{"formula": "Cs2CoS2F", "sg": "P-3m1", "xc": "r2SCAN", "static k value": 10.8}
{"formula": "Li2Ba2AsBi", "sg": "P-6m2", "case": "on the lattice of Li2Ba2SbBi", "xc": "HSE06", "calculated band gap Eg [eV]": 1.19}
{"formula": "LaCoGa₄", "sg": "Pmma, orthorhombic", "xc": "r2SCAN", "average imaginary part of the interband relative permittivity (800–2500 nm)": 34}
{"formula": "SrPdIn₂", "sg": "Cmcm, orthorhombic", "xc": "r2SCAN", "SC transition temperature (mu star = 0.10) [K]": 0.23, "SC transition temperature (mu star = 0.16) [K]": 0.00}
{"formula": "Ru2CoAl3", "sg": "P4/mmm", "xc": "HSE06", "elastic stiffness coefficient c33 [GPa]": 392.6, "elastic stiffness coefficient c44 [GPa]": 130.9, "Poisson's ratio (Voigt–Reuss–Hill average)": 0.243, "polycrystalline longitudinal elastic wave velocity vl [km s⁻¹]": 7.196, "vt (polycrystal) [km s⁻¹]": 4.194, "Debye temperature (elastic) [K]": 596.1}
{"formula": "DyRh₃B₂", "sg": "P6/mmm, hexagonal", "xc": "r2SCAN", "orbital-resolved DOS at EF for Dy 5d (eV⁻¹ per Dy atom)": 0.29, "orbital-resolved DOS at EF for Rh 4d (eV⁻¹ per Rh atom)": 0.39, "orbital-resolved DOS at EF for B 2p (eV⁻¹ per B atom)": 0.22}
{"formula": "Ge(SeO₃)₂", "sg": "Pa3̄, cubic", "case": "F atom occupying an O lattice site (F_O)", "xc": "DD-RSH-CAM", "E(+/0) - E_VBM [eV]": 3.61, "E_CBM - E(+/0) [eV]": 3.34, "E(0/-) - E_VBM [eV]": 5.42, "E_CBM - E(0/-) [eV]": 1.53}
{"formula": "Pd₄AuSn", "sg": "C2, monoclinic", "xc": "r2SCAN", "electronic density of states near the Fermi level (within about 0.4 eV) [states/eV per atom]": 0.477, "highest Gamma-point phonon wavenumber of the calculated cell [cm⁻¹]": 184.4}
{"formula": "NiIr", "sg": "C2/m, monoclinic", "xc": "r2SCAN", "G [GPa]": 143, "Young's modulus of elasticity [GPa]": 370, "lateral contraction ratio ν": 0.29, "crystal density [g/cm³]": 16.7, "bulk modulus −V(∂P/∂V) [GPa]": 295, "AU": 0.63}
{"formula": "Zr₄AlSi", "sg": "P4/mcc, tetragonal", "xc": "r2SCAN", "resistivity × MFP, worst axis [×10⁻¹⁶ Ω m²]": 18.0}
{"formula": "Cu2ZnSiSe2S2", "sg": "Fmm2", "case": "(113) surface, ending in Cu over S and, on the other side, ending in Se over Si", "xc": "r2SCAN", "surface energy γ̄ (mean of top and bottom surfaces) [J/m²]": 0.50, "bulk CBM minus lowest unoccupied surface-state energy [eV]": 0.31, "mean tensile surface stress averaged over in-plane directions [N/m]": 0.2}
{"formula": "Y₇Ga₃N₂", "sg": "P2/m, monoclinic", "xc": "r2SCAN+D3(BJ)-ATM+SOC", "electronic density of states near the Fermi level (within about 0.4 eV) [states/eV per atom]": 0.387}
{"formula": "Mg₂ScHf₃N₆", "sg": "C2/m, monoclinic", "xc": "r2SCAN", "stiffness coefficient c44 [GPa]": 148, "stiffness coefficient c55 [GPa]": 175, "stiffness coefficient c66 [GPa]": 178, "stiffness coefficient c15 [GPa]": -3.0, "stiffness coefficient c25 [GPa]": 10.8, "stiffness coefficient c35 [GPa]": 25.5}
{"formula": "PuBi", "sg": "Fm3̄m, cubic", "xc": "r2SCAN+rVV10", "minimum plutonium–bismuth bond distance d_min [angstrom]": 3.23}
{"formula": "K4LiNp3O12", "sg": "I4/mmm", "xc": "r2SCAN+U", "energy above the convex hull [meV per atom]": 10, "crystal density [g/cm³]": 5.76}
{"formula": "BaPd₂Se₄", "sg": "P2₁/m, monoclinic", "xc": "r2SCAN+rVV10", "electron DOS effective mass [m_e]": 0.81, "CB effective density of states at 300 K [cm^-3]": 1.8e+19, "energy separation to the next conduction band [eV]": 0.92, "mh* [m_e]": 1.3, "DOS effective mass m*_DOS (holes) [m_e]": 1.8, "Nv at 300 K [cm^-3]": 6.1e+19}
{"formula": "MgIn₂ZrN₄", "sg": "I4̄2m, tetragonal", "xc": "r2SCAN", "hole eff. mass (directional harmonic avg.) [m_e]": 1.962}
{"formula": "YPSe₃S", "sg": "P1̄, triclinic", "case": "(010)-oriented surface, Se-terminated, with Se and PSe beneath, from the bulk band edges", "xc": "r2SCAN+rVV10", "surface electron affinity [eV]": 4.64}
{"formula": "ScTiOsAu", "sg": "P4/nmm", "xc": "PBEsol", "bulk modulus B [GPa]": 158}
{"formula": "La₂Ni₂Ge", "sg": "Immm, orthorhombic", "xc": "r2SCAN", "calculated band gap Eg [eV]": 0.00}
{"formula": "ordered In₂Se₀.₅S₂.₅", "sg": "Pmmn, orthorhombic", "xc": "r2SCAN + SOC", "remark": "The undoped crystal's own electrons and holes change the coefficient by 10 μV/K or more up to 10¹⁹ per cm³ at 900 K, and the second set's often at heavier doping and lower temperature too. Those values hang on the gap, and on giving electrons and holes the same relaxation time. r2SCAN usually makes a gap too narrow. HSE06 gives these bands a gap of 1.27 eV", "intrinsic a-axis conductivity per unit relaxation time (σa/τ) at T = 600 K [×10¹⁸ per Ω m s]": 0.0019, "intrinsic a-axis conductivity per unit relaxation time (σa/τ) at T = 900 K [×10¹⁸ per Ω m s]": 0.052, "ratio of b-axis electrical conductivity to relaxation time at 600 K without doping [×10¹⁸ per Ω m s]": 0.0026, "ratio of b-axis electrical conductivity to relaxation time at 900 K without doping [×10¹⁸ per Ω m s]": 0.066, "intrinsic electrical conductivity in the c direction divided by the relaxation time at 600 K [×10¹⁸ per Ω m s]": 0.0021, "intrinsic electrical conductivity in the c direction divided by the relaxation time at 900 K [×10¹⁸ per Ω m s]": 0.056}
{"formula": "CaCr₄(PO₄)₄", "sg": "P1, triclinic", "xc": "r2SCAN+U", "Nv at 300 K [cm^-3]": 4.1e+20, "ΔE to next VB (same spin) [eV]": 0.31, "energy distance to the opposite-spin VBM [eV]": 0.05}
{"formula": "rocksalt MgO", "case": "B atom occupying a Mg lattice site (B_Mg), in the growth that favours it most", "xc": "r2SCAN with HSE06 band edges", "E_form (EF at midgap) [eV]": 2.49}
{"formula": "Zr8CN2", "sg": "C2/m", "xc": "r2SCAN", "orbital-resolved DOS at EF for Zr 4d (eV⁻¹ per Zr atom)": 0.48, "orbital-resolved DOS at EF for C 2p (eV⁻¹ per C atom)": 0.083, "orbital-resolved DOS at EF for N 2p (eV⁻¹ per N atom)": 0.049}